Calculated properties

r2SCAN+D3(BJ) run on Mg2Hf2AsP3 (space group Pm) finished: unit cell volume = 150.7 Å³, number of formula units Z = 1, volume per atom = 18.83 Å³
rev-vdW-DF2 run on NbSnS4 (space group P-6m2) finished: unit cell volume = 123.9 Å³, number of atoms in the cell = 6
BEEF-vdW run on D022 tantalum trialuminide finished: unit cell volume = 127.3 Å³, number of formula units Z = 2
DFT-r2SCAN run on Li₂CaMgCl₆ (space group R3, no. 146) finished: unit cell volume (hexagonal axes) = 649.6 Å³, number of formula units Z = 3
r2SCAN+rVV10 run on Ni₄In₂Sn₅Bi (space group P4̄2m, no. 111) finished: unit cell volume (12 atoms) = 241.7 Å³
DFT-r2SCAN run on filled skutterudite NdFe₄P₁₂ finished: unit cell volume (34 atoms) = 472.3 Å³
PET-OMat-S (machine-learned potential) run on CdZnO₂ (space group P4̄m2, no. 115) finished: unit cell volume = 58.20 Å³, number of formula units Z = 1
DFT-HSE06 run on Zr₄PdHg (space group P4/mmm, no. 123) finished: unit cell volume (Z = 1) = 127.1 Å³
DFT-PBEsol run on Li2RbPSe2S2 (space group Fmm2) finished: unit cell volume = 748.7 Å³, number of formula units Z = 4
vdW-DF3-opt2 run on naphthalene (C₁₀H₈) finished: unit cell volume (Z = 2) = 326.4 Å³
MACE-MPA-0 (machine-learned potential) run on PbSc2ZrO6 (space group P21/c) finished: unit cell volume = 282.0 Å³, number of atoms in the cell = 20, volume per atom = 14.10 Å³
PBEsol+U run on Ag₂ZnSiS₂Se₂ (space group C2, no. 5) finished: unit cell volume (16 atoms) = 343.7 Å³, volume per atom = 21.48 Å³
r2SCAN+D4 run on aluminum nitride (space group F4̄3m, no. 216) finished: unit cell volume (Z = 4) = 82.67 Å³, volume per atom = 10.33 Å³
MS1 run on Hf₂InGe (space group P4/mmm, no. 123) finished: unit cell volume (4 atoms) = 77.93 Å³, volume per atom = 19.48 Å³
r2SCAN+rVV10 run on CsK2TlI4 (space group P2/m) finished: unit cell volume (Z = 1) = 368.2 Å³
DFT-r2SCAN run on indium(I) bromide (space group Cmcm, no. 63) finished: unit cell volume (Z = 4) = 260.3 Å³